ordered W0.5Mo0.5Te0.5Se1.5 [Pmn21] (temperature: 600, bands: hse06, carriers: electrons, doping: 19) was studied in AMSET without the carriers' screening of phonons (r2SCAN's bands fitted to HSE06's, with spin-orbit coupling), where its electron mobility at 600 K (AMSET) equals 236 cm²/Vs, its electron mobility μ_e at 600 K along the second-highest-mobility axis (AMSET) equals 248 cm²/Vs, its POP share of the total electron scattering rate at 600 K (pure crystal) equals 77 %, its Fröhlich scattering rate for electrons in the pristine material at 600 K equals 8.5 per ps, its electron mobility at n = 10¹⁹ cm⁻³ and 600 K (AMSET) equals 100 cm²/Vs and its electrical conductivity σ calculated with AMSET for 10¹⁹ cm⁻³ electron doping at 600 K equals 160 S/cm.